First-principles data

Calculations on AuBrF6 [P21] with DFT (r2SCAN) (remark: signs depend on the cell's orientation) yield a SHG tensor component d22 of -3.02 pm/V, a SHG tensor component d16 of -2.04 pm/V, a SHG tensor component d23 of -1.72 pm/V and a SHG tensor component d14 of 1.23 pm/V.
With DFT (r2SCAN), we obtain for rhombohedral MgS [R3m, #160] (remark: signs depend on the cell's orientation) a SHG tensor component d31 of -0.68 pm/V, a SHG tensor component d22 of 0.41 pm/V and a SHG tensor component d33 of 0.25 pm/V.
With DFT (r2SCAN), we obtain for monoclinic La2O2(SeO3) [Pc, #7] (remark: signs depend on the cell's orientation) a SHG tensor component d11 of 0.73 pm/V, a SHG tensor component d33 of -0.72 pm/V, a SHG tensor component d32 of -0.51 pm/V, a SHG tensor component d31 of -0.37 pm/V, a SHG tensor component d13 of -0.12 pm/V and a SHG tensor component d12 of -0.03 pm/V.
Calculations on monoclinic Sr2Ga2SiO7 [P21, #4] with DFT (r2SCAN) (remark: signs depend on the cell's orientation) yield a SHG tensor component d22 of 0.40 pm/V, a SHG tensor component d16 of 0.19 pm/V, a SHG tensor component d23 of -0.13 pm/V and a SHG tensor component d14 of 0.02 pm/V.
Calculations on hexagonal Ba3MgTiWO9 [P63mc, #186] with DFT (r2SCAN) (remark: signs depend on the cell's orientation) yield a SHG tensor component d33 of -2.60 pm/V and a SHG tensor component d31 of 0.64 pm/V.
Calculations on triclinic Se2F [P1, #1] with DFT (r2SCAN) (remark: signs depend on the cell's orientation) yield a SHG tensor component d23 of -9.25 pm/V, a SHG tensor component d22 of 5.35 pm/V, a SHG tensor component d12 of 4.94 pm/V and a SHG tensor component d14 of -0.99 pm/V.
With DFT (r2SCAN), we obtain for orthorhombic Na2ZnSiO4 [Pna21, #33] (remark: signs depend on the cell's orientation) a SHG tensor component d31 of 0.31 pm/V, a SHG tensor component d32 of -0.29 pm/V and a SHG tensor component d33 of 0.05 pm/V.
Calculations on triclinic ZnIn2Te2Se2 [P1, #1] with DFT (r2SCAN) (remark: signs depend on the cell's orientation) yield a SHG tensor component d14 of 66.0 pm/V, a SHG tensor component d12 of -11.2 pm/V, a SHG tensor component d23 of 11.1 pm/V, a SHG tensor component d16 of -7.04 pm/V, a SHG tensor component d33 of -5.62 pm/V and a SHG tensor component d11 of 5.49 pm/V.
With DFT (r2SCAN), we obtain for cubic Cd3BeS4 [P-43m, #215] (remark: signs depend on the cell's orientation) a SHG tensor component d14 of 10.6 pm/V.
With DFT (r2SCAN), we obtain for pseudo-orthorhombic CaAl2Si2O8 (remark: signs depend on the cell's orientation) a SHG tensor component d23 of 0.11 pm/V, a SHG tensor component d16 of -0.10 pm/V, a SHG tensor component d22 of -0.06 pm/V and a SHG tensor component d14 of 0.02 pm/V.
Calculations on monoclinic AlPO4 [P21, #4] with DFT (r2SCAN) (remark: signs depend on the cell's orientation) yield a SHG tensor component d16 of 0.22 pm/V, a SHG tensor component d22 of -0.14 pm/V, a SHG tensor component d14 of -0.09 pm/V and a SHG tensor component d23 of -0.02 pm/V.
Calculations on hexagonal NaBaP [P-62m, #189] with DFT (r2SCAN) (remark: signs depend on the cell's orientation) yield a SHG tensor component d11 of 38.4 pm/V.